Computed values

CuZr₂Ge₄ in Cmcm, conduction-band electrons by r2SCAN + spin-orbit coupling (remark: The undoped crystal's own electrons and holes change the coefficient by 10 μV/K or more up to 10²⁰ per cm³ at 300 K, up to 10²¹ at 600 K and up to 10²¹ at 900 K, and the second set's often at heavier doping and lower temperature too. Those values, of which some even have their sign reversed, hang on the overlap, and on giving electrons and holes the same relaxation time) → Seebeck coefficient S at room temperature and doping concentration 1e+18 cm⁻³ 6 μV K⁻¹, Seebeck coefficient S at room temperature and doping concentration 1e+19 cm⁻³ 6 μV K⁻¹